DFT results

W2SeS3 (space group Pnma), (001) surface / r2SCAN / surface ionization energy: 5.5 eV
RbFeO$_{2}$ (space group No. 61) / r²SCAN+U / occupation n_4p per Rb atom: 6.0 / normalized first moment of the occupied Rb 4p projected density of states about the VBM: -9.90 eV / occupation n_3d per Fe atom: 5.8 / normalized first moment of the occupied Fe 3d projected density of states about the VBM: -4.47 eV / occupation n_2p per O atom: 5.2 / normalized first moment of the occupied O 2p projected density of states about the VBM: -1.94 eV
CuSbTe (space group No. 198) / r2SCAN / unscreened free-carrier plasma energy ħω_p: 2.61 eV / ħω of the lowest plasmon: 16.71 eV / solar absorptance at zero transmittance: 37 % / visible light transmission (VLT) through a 10 nm film: 16 % / mean imaginary part of the interband dielectric function from 800 to 2500 nm: 51
Tl2Mn2TiSe4 (space group C2/m) / r²SCAN shifted to the HSE06 gap / n (E ∥ b, λ = 589 nm): 3.21 / n (λ = 589 nm, E at 7° to c): 3.58 / refractive index at 589 nm for light polarized almost perpendicular to the bc plane: 3.87
CaCrF5 (space group P21/c) / r²SCAN+U / n-type DOS effective mass: 4.3 m_e / effective conduction band density of states (300 K): 2.2e+20 cm⁻³ / energy distance to the next-lowest conduction band with the same spin orientation: 0.00 eV / separation between the spin-up and spin-down conduction band minima: 1.37 eV / hole effective mass m$_{p}$*: 23 m_e / valence-band density-of-states effective mass: 9.1 m_e
NbOI$_{3}$ (space group No. 5) / r²SCAN+rVV10 / single-crystal elastic constant C11: 24.6 GPa / single-crystal elastic constant C12: 4.9 GPa / single-crystal elastic constant C13: 5.6 GPa / single-crystal elastic constant C22: 69.0 GPa / single-crystal elastic constant C23: 9.7 GPa / single-crystal elastic constant C33: 37.4 GPa
SrAgZn2 (space group R3m) / r2SCAN / unscreened free-carrier plasma energy ħω_p: 6.18 eV / minimum unscreened plasma energy over polarizations: 3.54 eV / ħω of the lowest plasmon: 3.12 eV / transparency bandwidth above the plasmon resonance: 0.00 eV / Q$_{LSP}$ (−ε′/ε″) at 633 nm: 1.0 / solar absorptance at zero transmittance: 29 %
InAl$_{2}$P$_{3}$ (space group No. 9) / r2SCAN (remark: signs depend on the cell's orientation) / ionic contribution to the electro-optic coefficient r$_{33}$: 0.42 pm/V / ionic contribution to the electro-optic coefficient r$_{21}$: 0.28 pm/V / ionic contribution to the electro-optic coefficient r$_{62}$: 0.32 pm/V / ionic contribution to the electro-optic coefficient r$_{11}$: -0.36 pm/V / ionic contribution to the electro-optic coefficient r$_{51}$: -0.21 pm/V / ionic contribution to the electro-optic coefficient r$_{42}$: -0.23 pm/V
BaZnSi (0001) surface (space group No. 194), terminated by a half layer of Ba over ZnSi / r2SCAN / surface energy σ: 0.8 J m⁻²
Li$_{2}$SnGeBr$_{6}$ (space group No. 146) / MACE-MPA-0+D3(BJ) (machine-learned potential) / formation energy from the elements: -1.3 eV per atom
olivine-type Ca$_{2}$GeS$_{4}$ / r²SCAN+rVV10 and r²SCAN / vibrational frequency with the highest IR intensity: 369 cm-1 / intensity of the strongest IR band: 310 km/mol / total infrared absorption intensity: 2499 km/mol / highest longitudinal-optic (LO) polar mode frequency: 439 cm-1
wurtz-stannite Cu$_{2}$ZnSiS$_{4}$, copper vacancy (v$_\text{Cu}$) diffusion, ion charge: 1, path: the easiest / r²SCAN on a learned potential's paths / migration barrier: 0.91 eV
Sc$_{2}$HfAs$_{3}$ (space group No. 139) / r2SCAN / d$_{NN}$(Hf–As): 2.70 angstrom / d$_{NN}$(Sc–As): 2.72 angstrom
B1 BaO, (001) biaxial strain, ε = -0.5% / LDA / elastic strain energy: 0.646 meV/atom / mean biaxial stress (tension positive): -0.918 GPa
BaSrGa$_{4}$O$_{8}$ (space group No. 162) / r2SCAN / E_above_hull: 15 meV/atom / atomisation energy per atom: 5.16 eV per atom / density: 5.15 g/cm3
La$_{6}$PdAu$_{2}$C (space group No. 14) / r2SCAN / free-carrier plasma frequency: 1.68 eV / Fermi-surface rms average of v$_{F}$: 1.82 ×10⁵ m/s / λ × ρ$_{0}$: 34.2 ×10⁻¹⁶ Ω m² / lowest Drude plasma frequency: 1.59 eV / ω$_{p}$,max: 1.82 eV / ρλ product along the best axis: 29.3 ×10⁻¹⁶ Ω m²